tetragonal ordered Zr0.5Ti0.5Cu2 in P4/mmm, no. 123 by r2SCAN => electrons per atom (filled shells, Zr 4d) 3.3, band centre from the Fermi level (filled shells, Zr 4d) -2.40 eV, electrons per atom (filled shells, Ti 3d) 3.0, band centre from the Fermi level (filled shells, Ti 3d) -2.17 eV, electrons per atom (filled shells, Cu 3d) 9.7, band centre from the Fermi level (filled shells, Cu 3d) -3.67 eV
orthorhombic MgTeO4 in Pnc2, no. 30 by r2SCAN => electrons per atom (filled shells, Te 5s) 0.7, band centre from the valence band top (filled shells, Te 5s) -9.76 eV, electrons per atom (filled shells, Te 5p) 1.3, band centre from the valence band top (filled shells, Te 5p) -5.68 eV, electrons per atom (filled shells, O 2p) 5.1, band centre from the valence band top (filled shells, O 2p) -2.54 eV
(1 1 1)-oriented cubic La2O3 surface by r2SCAN => surface energy 0.75 J/m²
C7H6S5 in P-1 by r2SCAN+rVV10 => energy above hull 206 meV/atom, cohesive energy 4.53 eV/atom, density 1.75 g/cm³
monoclinic C10H20O2 in P21, no. 4 by r2SCAN+rVV10 => electron mass (at 7° from c) 1.2 m_e, electron mass (at 7° from the normal to the bc plane) 3.0 m_e, electron mass (along b) 5.0 m_e
tetragonal InCuHf4 in P4/mmm, no. 123 by r2SCAN => quadrupole coupling size (In) 241 MHz, highest NQR line (In) 40.2 MHz
monoclinic Bi3O4F in C2/c, no. 15 by r2SCAN => field gradient Vzz (F) 3.54 ×10²¹ V/m², field gradient's asymmetry (F) 0.62
rhombohedral IrBa in R-3m, no. 166, P = 6 GPa by r2SCAN+D3(BJ) => volume 25.6 Å³ per atom
trigonal ZnSrO2 in P3121, no. 152 by HISS => elastic constant C33 145.8 GPa, elastic constant C44 38.24 GPa, highest zone-centre vibration of the computed cell 670.5 cm⁻¹, Poisson's ratio (Hill average) 0.347, longitudinal speed of sound in a polycrystal 5.532 km/s, transverse speed of sound in a polycrystal 2.675 km/s
monoclinic CuYSe2 in P21/c, no. 14 by r2SCAN => energy above hull 15 meV/atom, cohesive energy 4.69 eV/atom, density 6.09 g/cm³ [experiment: CuYSe2 (trigonal, P-3): density = 5.57 g/cm³ (X-ray)]
cubic Nb3Sn(111) on top of rhombohedral Sb2Te3(0001) by r2SCAN+rVV10 (remark: this method failed a lab check: work of separation) => work of separation 2.61 J/m²
Ti10AlGa in C2/m by HSE06 => density of states within about 0.4 eV of the Fermi level 0.835 states/eV per atom, energy of mixing from Ti5Al and Ti5Ga in the Cmmm structure 0.693 meV/atom
cubic ordered Sr0.25Ca0.75O in Pm-3m, no. 221 by r2SCAN => lattice thermal conductivity along a at 300 K by the Boltzmann equation in r2SCAN 10.97 W/(m K), lattice thermal conductivity along b at 300 K by the Boltzmann equation in r2SCAN 10.97 W/(m K), lattice thermal conductivity along c at 300 K by the Boltzmann equation in r2SCAN 10.97 W/(m K), free path beyond which half of the heat is carried at 300 K by the Boltzmann equation in r2SCAN 71.3 nm, mean lattice thermal conductivity with one isotope of each element at 300 K by the Boltzmann equation in r2SCAN 11.05 W/(m K), share of the heat-carrying phonons' scattering that is by four-phonon collisions at 300 K by the Boltzmann equation in r2SCAN 9.3 %
monoclinic SnSiSe3 in P21/c, no. 14, Si self-interstitial by r2SCAN+rVV10 with HSE06 band edges (remark: further charges may be stable) => zero phonon line (electron capture at charge +2) 1.14 eV, relaxation energy (electron capture at charge +2) 0.65 eV, mean phonon energy (electron capture at charge +2) 8 meV, lower bound on the Huang Rhys factor (electron capture at charge +2) 80.4, classical barrier to nonradiative capture (electron capture at charge +2) 0.09 eV, emission peak if radiative (electron capture at charge +2) 0.49 eV
monoclinic Nb2P4O15 in P21, no. 4, Nb self-interstitial by HSE06 => transition level above valence band (+5/+4) 1.29 eV, transition level below conduction band (+5/+4) 4.05 eV, transition level above valence band (+4/+3) 2.11 eV, transition level below conduction band (+4/+3) 3.23 eV, transition level above valence band (+3/+2) 3.05 eV, transition level below conduction band (+3/+2) 2.30 eV
orthorhombic Al3Co3VNb2Li3 in Imm2, no. 44 by PBEsol => shear modulus (Hill average) 98.31 GPa, Young's modulus (Hill average) 242.9 GPa, highest zone-centre vibration of the computed cell 537.1 cm⁻¹, energy of mixing from LiNbCoAl and LiVCoAl in the F-43m structure 8.290 meV/atom, Poisson's ratio (Hill average) 0.235, longitudinal speed of sound in a polycrystal 7.037 km/s
(1 0 0)-oriented orthorhombic HfLa2Se5 surface in Pnma, no. 62, top layer Se, then Se and 2 La, from the bulk band edges by r2SCAN => surface electron affinity 3.37 eV
Ag3Ga3Al2 in C2/m by r2SCAN => width of hyperbolic range 0.00 eV, mean interband ε2 from 800 to 2500 nm 48
rhombohedral InNaCl3 in R3, no. 146 by r2SCAN+rVV10 => energy above hull 32 meV/atom, cohesive energy 3.16 eV/atom, density 3.04 g/cm³
SrP3 in C2/m, Sr vacancy, site 4i at 0.04 0 0.24, in the growth that favours it most by r2SCAN with HSE06 band edges (remark: further charges may be stable) => formation energy with Fermi level in mid gap 0.94 eV
tetragonal ordered Hf2Sn0.5Ge0.5 in P4/mcc, no. 124 by r2SCAN => density of states within about 0.4 eV of the Fermi level 0.426 states/eV per atom
monoclinic BiAgCsBr5 in C2/c, no. 15 by r2SCAN+rVV10 => electrons per atom (filled shells, Bi 6p) 2.0, electrons per atom (filled shells, Br 4p) 5.5, band centre from the valence band top (filled shells, Br 4p) -1.81 eV
hexagonal V2Ti2AlN3 in P63/mmc, no. 194 by r2SCAN => field gradient Vzz (Al) -4.24 ×10²¹ V/m², field gradient's asymmetry (Al) 0.05, quadrupole coupling size (Al) 15.0 MHz, highest NQR line (Al) 4.50 MHz, field gradient Vzz (Ti) -0.41 ×10²¹ V/m², field gradient's asymmetry (Ti) 0.69
orthorhombic PdY4Ge3 in Pmm2, no. 25 by r2SCAN => interband ε2 (0.5 eV) 49, interband ε2 (0.75 eV) 39, interband ε2 (1 eV) 27, interband ε2 (1.25 eV) 21, interband ε2 (1.5 eV) 18, interband ε2 (2 eV) 15
CClN in I4mm, at 4.5 GPa by DD-PBE0 => computed band gap 7.82 eV
monoclinic KCu2S2O10H2 in C2/m, no. 12 by r2SCAN => elastic constant (C46) 3.3 GPa
monoclinic C4H7O2N in P21, no. 4 by r2SCAN+rVV10 => mean electron mass 1.80 electron masses
cubic AlAs, Si-for-Al substitution next to a Si-for-Al substitution by HSE06 (remark: shallow levels aren't counted) => highest stable charge 2 e, lowest stable charge 0 e
rock-salt MgS in Fm-3m, (210) surface, ending in MgS over MgS by r2SCAN => outer atoms move out from slab middle (Mg) -0.23 Å, outer atoms move out from slab middle (S) 0.08 Å
tetragonal Ni2CoHf in P4/mmm, no. 123 by r2SCAN (remark: metallic, and in good metals electrons carry most of the heat) => bulk over shear modulus 1.89, longitudinal sound speed 5.31 km/s, transverse sound speed 2.95 km/s, mean sound speed 3.29 km/s, Debye temperature 421 K, minimum lattice thermal conductivity 1.2 W/(m K)
cubic RhGdNaH6 in F-43m, no. 216 by r2SCAN => plasma frequency 2.80 eV, rms Fermi velocity 4.11 ×10⁵ m/s, resistivity times mean free path 26.2 ×10⁻¹⁶ Ω m²
C9H16B10O in P-1 by r2SCAN+rVV10 => energy of formation -0.15 eV per atom